PET-OMAD-S (machine-learned potential) predicts that wurtzite ZnTe (P6₃mc) has a lowest zone-center optical phonon frequency (negative if imaginary) of 41.48 cm-1, a linear CTE α_avg (300 K) of 10.16 ×10⁻⁶ K⁻¹, a linear thermal expansion coefficient perpendicular to the c axis at 300 K of 9.591 ×10⁻⁶ K⁻¹, a c-axis coefficient of thermal expansion (CTE) at 300 K of 11.29 ×10⁻⁶ K⁻¹, a Grüneisen coefficient at a temperature of 300 K of 1.025 and a constant-pressure heat capacity (Cp) at 300 K of 48.52 J/(mol K). In the lab, ZnTe (F-43m) shows a linear thermal expansion coefficient of 8.2 10⁻⁶/K (300 K). In the lab, ZnTe (cubic, F-43m) shows a linear thermal expansion coefficient of 8.19 10⁻⁶/K (283 K). In the lab, ZnTe (sphalerite, F-43m) shows a heat capacity of 51 J/(mol K) (298 K). In the lab, ZnTe (zincblende, F-43m) shows a Grüneisen parameter of 0.07 (low-temperature limit, from thermal expansion).